Computed values

Cu2O (space group Pn-3m), Mg on Cu's site next to interstitial H / hybrid DFT (HSE06) (remark: the host may rearrange around Mg_Cu–H_i(0)) / pair binding energy (Fermi level in the middle of the gap, positive = bound) 1.48 eV / pair binding energy (neutral pair from neutral constituents, positive = bound) 2.03 eV
BaGaF₅ (space group #4) / DFT (r2SCAN) / elastic stiffness constant C46 4.5 GPa
SrCa3O4 (space group Pm-3m), Li on Ca's site / r²SCAN with HSE06 band edges (remark: further charges may be stable) / zero-phonon transition energy for electron capture by the q = 0 defect 4.25 eV / lattice reorganization energy λ (e⁻ capture, initial q = 0) 0.83 eV / average phonon energy for electron capture in charge state 0 50 meV / HR factor S, lower limit (e⁻ capture, charge state 0) 16.8 / classical barrier height Eb for radiationless electron capture at defect charge 0 3.51 eV / vertical emission energy for radiative electron capture by the 0 state 3.42 eV
AgAsO₂ (space group #5) / DFT (r2SCAN) / Raman shift of the strongest line 775 cm^-1 / percentage share of the strongest Raman line in the spectrum's area 27 / Raman efficiency (strongest line) 340 ×10⁻⁹ per cm per sr / combined scattering efficiency of all Raman-active modes 1300 ×10⁻⁹ per cm per sr / mean ε∞ 4.05
WNi12Sn3 (space group P4/mmm) / DFT (r2SCAN) / product of resistivity and electron mean free path along the least favourable axis 67.7 ×10⁻¹⁶ Ω m²
Cu₂NiF₈ (space group #13) / r²SCAN+U / volume per atom 10.7 Å³/atom
Zn₆P₅ (space group #167) / DFT (r2SCAN) / average Bader volume per Zn atom 13.2 Å^3 / average Bader volume per P atom 21.8 Å^3
Ti5MnCo4 (space group P4/mmm) / DFT (r2SCAN) / volume magnetization μ0M 0.25 T / P(EF) 56 %